Computed values

Crystal	Space group	Case	Functional	Remark	Result
Ca2ZnGa3Al4	P-4m2	-	PET-OMAD-S (machine-learned potential)	-	min. optical phonon freq. at Γ (imag. as negative) 39.94 1/cm
AgPbTeF	P4/nmm	at 6 GPa	DFT-r2SCAN	-	min. optical phonon freq. at Γ (imag. as negative) 47.93 1/cm; average electronic part of the relative permittivity 10.24; long-wavelength refractive index n_∞ averaged over polarisation directions 3.201
CuIn	P6/mmm	-	PET-OMat-S (machine-learned potential)	-	min. optical phonon freq. at Γ (imag. as negative) 57.17 1/cm
Ag2CuAl4	P4/mmm	-	PET-MAD-S 1.6 (machine-learned potential)	-	min. optical phonon freq. at Γ (imag. as negative) 36.94 1/cm
SrAl2S4	I422	-	DFT-PBEsol	-	min. optical phonon freq. at Γ (imag. as negative) 60.91 1/cm; average electronic part of the relative permittivity 4.851; mean linear expansion coefficient α at room temperature 14.41 ×10⁻⁶ K⁻¹; linear thermal expansion coefficient perpendicular to the c axis at room temperature 18.23 ×10⁻⁶ K⁻¹; α_c at room temperature 6.753 ×10⁻⁶ K⁻¹; Gruneisen gamma at room temperature 1.046
VZnCd2Sn3	C2/m	-	SevenNet-l3i5 (machine-learned potential)	not the ground state; doubtful: it relaxed to a cell whose proportions differ from the given one's by over 8%	min. optical phonon freq. at Γ (imag. as negative) -54.63 1/cm
scheelite CaWO4	-	-	DFT-PBEsol	-	min. optical phonon freq. at Γ (imag. as negative) 76.66 1/cm
monoclinic Cu2GeS3	-	-0.8% uniaxial strain along [001]	PET-MAD-S 1.6 (machine-learned potential)	-	min. optical phonon freq. at Γ (imag. as negative) 60.47 1/cm
pyrite-type GeN2	Pa-3	+1% biaxial strain in the (001) plane	DFT-r2SCAN	-	min. optical phonon freq. at Γ (imag. as negative) 220.6 1/cm; average electronic part of the relative permittivity 6.843; long-wavelength refractive index n_∞ averaged over polarisation directions 2.616
Hf2Ti2CN	Cmmm	-	PET-OMAD-S (machine-learned potential)	-	min. optical phonon freq. at Γ (imag. as negative) 129.4 1/cm
solid hydrogen peroxide (HO)	P41212	+0.8% biaxial strain in the (110) plane	PET-OMat-S+D3(BJ) (machine-learned potential)	-	min. optical phonon freq. at Γ (imag. as negative) 101.4 1/cm
monteponite (CdO)	-	-1.6% biaxial strain in the (001) plane	DFT-r2SCAN	-	min. optical phonon freq. at Γ (imag. as negative) 212.8 1/cm
TiSiO4	F-43m	-	MACE-MPA-0 (machine-learned potential)	-	min. optical phonon freq. at Γ (imag. as negative) -57.94 1/cm
ZrMoS4	Pm	-	DFT (LDA)	-	min. optical phonon freq. at Γ (imag. as negative) 121.5 1/cm
Cd3ZnS2Te2	P3m1	-	PET-MAD-S 1.6 (machine-learned potential)	-	min. optical phonon freq. at Γ (imag. as negative) 26.65 1/cm
CdHg2Zn3Te6	P3m1	-	DFT-PBEsol	-	min. optical phonon freq. at Γ (imag. as negative) 17.68 1/cm; average lattice thermal conductivity at room temperature 1.576 W/(m K); lattice thermal conductivity perpendicular to the c axis at room temperature 1.935 W/(m K); κ_l,avg (300 K, no isotope scattering) 1.602 W/(m K)